First-principles data

According to r2SCAN+U, BiFe(BO₃)₂ [R3̄] has a boron electric field gradient (V_zz) of 3.16 ×10²¹ V/m², an EFG asymmetry parameter η at the B site of 0.00, an absolute value of eQV_zz/h at the boron nucleus of 3.10 MHz, a highest nuclear quadrupole resonance frequency of boron of 1.55 MHz, an oxygen electric field gradient (V_zz) of -6.66 ×10²¹ V/m² and an EFG asymmetry parameter η at the O site of 0.42.
According to r2SCAN+rVV10, C₁₄H₂₀BClFeOSn [P1̄] has an iron electric field gradient (V_zz) of 10.9 ×10²¹ V/m², an EFG asymmetry parameter η at the Fe site of 0.14, a tin electric field gradient (V_zz) of 44.3 ×10²¹ V/m², an EFG asymmetry parameter η at the Sn site of 0.05, a boron electric field gradient (V_zz) of 3.78 ×10²¹ V/m² and an EFG asymmetry parameter η at the B site of 0.56.
At the DFT-r2SCAN level, HfCrSi [Pnma] shows a hafnium electric field gradient (V_zz) of 2.44 ×10²¹ V/m², an EFG asymmetry parameter η at the Hf site of 0.71, an absolute value of eQV_zz/h at the hafnium nucleus of 199 MHz, a highest nuclear quadrupole resonance frequency of hafnium of 40.3 MHz, a chromium electric field gradient (V_zz) of 1.34 ×10²¹ V/m² and an EFG asymmetry parameter η at the Cr site of 0.66.
According to DFT-r2SCAN, ZrNbAlC [P6₃mc] has a carbon electric field gradient (V_zz) of 0.11 ×10²¹ V/m² and an EFG asymmetry parameter η at the C site of 0.00.